Simulation summary

1. Sc4CoIn (Immm): r²SCAN maximum sphere-projected spin moment 0.21 μB
2. Ga₂MgSiAs₄ (I-42m), As-site O (O_As): r2SCAN with HSE06 band edges (remark: further charges may be stable) trap level Et − Ev (1+/1−) 1.15 eV, trap depth Ec − Et (1+/1−) 0.40 eV
3. NiSi₃P₂ (P1): r²SCAN real part of the dielectric constant at a wavelength of 633 nm 22, imaginary part of the dielectric function at 633 nm 15
4. RhSrP (Pnma): r2SCAN+rVV10 density 5.51 g/cm^3, energy relative to competing phases 116 meV/atom, E_coh per atom 4.80 eV per atom, total density of states (TDOS) at EF 0.24 per eV per atom
5. I41/amd TiO2(112) on C2221 Y3TaO7(010), fit 2: r2SCAN+rVV10 with HSE06 band edges Ev(TiO₂) - Ev(Y₃TaO₇) -1.07 eV, Ec(TiO₂) - Ec(Y₃TaO₇) -2.54 eV
6. Se-Ge-Te glass (24 at.% Ge and 21 at.% Te, balance Se): r2SCAN+rVV10 (remark: a learned potential made the glass) vibrational specific heat (harmonic, T = 100 K) 0.201 J/g·K, vibrational specific heat (harmonic, T = 150 K) 0.237 J/g·K, vibrational specific heat (harmonic, T = 200 K) 0.255 J/g·K, vibrational specific heat (harmonic, T = 250 K) 0.265 J/g·K, vibrational specific heat (harmonic, T = 300 K) 0.270 J/g·K, vibrational specific heat (harmonic, T = 400 K) 0.276 J/g·K
7. Rh2FeAl (P4/mmm): r²SCAN ρλ along the worst axis 47.8 ×10⁻¹⁶ Ω m²
8. amorphous Ga0.8Si0.2O1.6 on 4H-SiC: r2SCAN with hybrid band edges (remark: a learned potential made the glass) valence band offset (barrier for holes from 4H-SiC into Ga₀.₈Si₀.₂O₁.₆) 2.963 eV
9. Mg₂SiGeBi₄ (I-4), on the lattice of Mg2SiGeSb4: SG4 min. optical phonon freq. at Γ (imag. as negative) -32.89 cm-1
10. Pd₈W (I4/mmm), on the lattice of WRu8: LDA electronic DOS in a window of about ±0.2 eV centered on the Fermi energy 0.732 states/eV per atom
11. PdCrW₂N (P4/mmm): r²SCAN V/N 12.9 Å³ per atom
12. Mo₂W₃Nb₃ (Immm): r²SCAN interband ε2 at 0.5 eV 47, interband ε2 at 0.75 eV 35, interband ε2 at 1 eV 31, interband ε2 at 1.25 eV 33, interband ε2 at 1.5 eV 30, interband ε2 at 2 eV 22
13. Zr2Mn2Si2C (C2/m): r²SCAN modulus of elasticity in shear 103 GPa, elastic modulus 255 GPa, Poisson's coefficient ν 0.23, density 6.06 g/cm^3, hydrostatic bulk modulus 158 GPa, A^U 0.41
14. MnCaCl₆ (R-3): SCAN+rVV10 enthalpy of formation -1.73 eV per atom
15. FeNa₂GeF₆ (P1): HSE theoretical minimum direct energy gap 3.89 eV
16. Sc₄GeCBi (P2₁/m), neutral C vacancy defect (Vac_C), 28-atom cell: rev-vdW-DF2 electronic DOS in a window of about ±0.4 eV centered on the Fermi energy 0.749 states/eV per atom
17. GaRhCoSc (F-43m): r²SCAN bulk modulus B0 144 GPa
18. CsLaN₄H₈ (Cc): r²SCAN ⟨V_Bader⟩(Cs) 38.5 Å^3, ⟨V_Bader⟩(La) 20.6 Å^3, ⟨V_Bader⟩(N) 20.2 Å^3, ⟨V_Bader⟩(H) 5.5 Å^3
19. HfRb₄O₄ (I-42m): r²SCAN orientationally averaged effective hole mass (harmonic average) 6.947 m_e
20. VKRb₂S₄ (Pmmn): r2SCAN+rVV10 minimum V–S interatomic distance 2.14 Å, minimum K–S interatomic distance 3.16 Å, minimum Rb–S interatomic distance 3.29 Å
21. Al₆Cu₂CoRu (P3m1): AM05 enthalpy of formation -0.37 eV per atom
22. Cr₈FeCo₂CuS₁₆ (R3m): r²SCAN convex hull distance ΔE_hull 4 meV/atom, E_coh per atom 4.26 eV per atom, density 3.98 g/cm^3
23. Ti₅Ru₆W (Cmmm), on the lattice of WRu6Al5: r2SCAN+SOC electronic DOS in a window of about ±0.4 eV centered on the Fermi energy 0.542 states/eV per atom
24. Pt₈Y₂As (Amm2): r²SCAN ρλ along the worst axis 27.4 ×10⁻¹⁶ Ω m²
25. Nb₃Tl₂Br₉ (C2/m), at 600 K: r2SCAN+rVV10 phonon frequency at 50% of cumulative κ_lat (grain size 100 nm) 16 cm-1, phonon frequency at 90% of cumulative κ_lat (grain size 100 nm) 44 cm-1
26. TaCoGa2 (P4/mmm): r²SCAN net spin moment 0.00 Bohr magnetons per atom
27. CrZnCa₂N₄ (Pmn2₁): r²SCAN minimum Cr–N interatomic distance 1.72 Å, minimum Zn–N interatomic distance 2.00 Å, minimum Ca–N interatomic distance 2.35 Å
28. crystalline MoNb/a-ZrO₂ gate stack: r2SCAN with HSE06 band edges (remark: a learned potential made the glass; doubtful) barrier height ΦBp 4.002 eV
29. CaSbAsO₆ (P-31c), electrons as charge carriers: r2SCAN+SOC S at carrier concentration 1e+18 cm⁻³ and T = 300 K -389 μV/K, S at carrier concentration 1e+19 cm⁻³ and T = 300 K -200 μV/K, S at carrier concentration 1e+20 cm⁻³ and T = 300 K -62 μV/K
30. Ni₅Nb (C2/m): GGA-PBEsol V/N 11.4 Å³ per atom
31. Al₄V₂Ta (I4/mmm): r²SCAN V-projected spin moment magnitude from a calculation with spin-orbit coupling 1.47 μB
32. C₆H₁₅BrN₂O₄ (P2₁): r2SCAN+rVV10 principal EFG component Vzz at the Br site -3.80 ×10²¹ V/m², (Vxx − Vyy)/Vzz at the Br site 0.38, size of the Br NMR quadrupolar coupling CQ 28.4 MHz, highest-frequency Br NQR line 14.5 MHz